DFT results

crystal	space group	system	functional	remark	result
monoclinic C$_7$H$_5$Cl$_2$NS	P2$_1$/c, monoclinic	-	r2SCAN+rVV10 shifted to the HSE06 gap	-	onset of direct absorption at 1 per μm 3.91 eV; theoretical onset above band gap 0.13 eV; onset of direct absorption at 10 per μm 4.13 eV; direct absorption at 589 nm 0.00 per μm; efficiency of an ideal solar cell 0.5 μm thick by direct absorption 0.1 %
NaLa2IrO6	P21/c	-	r²SCAN	-	shear modulus 50.4 GPa; Young's modulus 132 GPa; Poisson ratio 0.31; density 7.31 g/cm³; hydrostatic bulk modulus 114 GPa; universal anisotropy index 0.56
rhombohedral DyMg$_2$Cr$_3$S$_8$	R$\bar{3}$m, rhombohedral	-	r²SCAN	-	shear modulus 31 GPa; Young's modulus 83 GPa
TaB (010) grown on HgCdTe$_2$ (001) [zincblende (100)]	-	-	r2SCAN+rVV10	-	shortest distance across 2.79 Å; interface dipole 0.00 eV
monoclinic NaY(SO$_4$)$_2$	P2$_1$/m, monoclinic	at a temperature of 300 K	r²SCAN	-	median free path (heat carriers) 11 nm; median speed (heat carriers) 2.6 km/s; median lifetime (heat carriers) 3.8 ps
rhombohedral Sr$_2$MnBr$_6$	R$\bar{3}$, rhombohedral	at the lattice parameters of Ca$_2$MnBr$_6$	HLE17	-	magnetic moment 0.56 μB/atom
monoclinic KSmPdO$_3$	C2/m, monoclinic	-	r²SCAN	-	rms displacement at 298 K (K, a) 0.101 Å; rms displacement at 298 K (K, b) 0.125 Å; rms displacement at 298 K (K, c) 0.106 Å; rms displacement at 298 K (Sm, a) 0.062 Å; rms displacement at 298 K (Sm, b) 0.072 Å; rms displacement at 298 K (Sm, c) 0.092 Å
trigonal ZrSnPt$_3$Se$_{10}$	P3m1, trigonal	external pressure of 1.5 GPa	rVV10	without LO-TO splitting	highest zone-center phonon 244 cm-1
wurtzite AlN	P63mc	Zn on Al's site	HSE	shallow levels aren't counted	highest stable charge 1 e; lowest stable charge -1 e
monoclinic Cs$_2$Ag$_3$H$_5$	C2/m, monoclinic	-	optB88-vdW	-	electron effective mass 0.96 m_e
rhombohedral MgNi$_4$O$_8$	R$\bar{3}$m, rhombohedral	-	r2SCAN+U	-	largest atomic moment 1.70 μB; magnetisation 0.00 T; lead of parallel spins over the best other order -5 meV per magnetic atom
orthorhombic Nb$_3$Mo$_3$RuIr	Pmm2, orthorhombic	-	r2SCAN+SOC	-	density of states within about 0.2 eV of the Fermi level 0.932 states/eV per atom
BiTeBr/InSe vdW heterojunction	-	-	r2SCAN+rVV10	-	binding energy 10.3 meV/Å²; spacing 3.45 Å; interface dipole 0.0125 eV
trigonal SrErIO$_6$	P$\bar{3}$1c, trigonal	-	r²SCAN	-	nearest neighbours (I–O) 1.88 Å; nearest neighbours (Er–O) 2.24 Å; nearest neighbours (Sr–O) 2.55 Å
C12H10Cl2N6S2Zn	C2/c	-	r2SCAN+rVV10	-	energy above hull 234 meV/atom; cohesive energy 4.82 eV/atom; density 1.94 g/cm³
orthorhombic K$_2$ZnGe$_2$O$_6$	C222$_1$, orthorhombic	-	r²SCAN	-	hole mass (along c) 2.2 m_e; hole mass (along a) 7.0 m_e; hole mass (along b) 11 m_e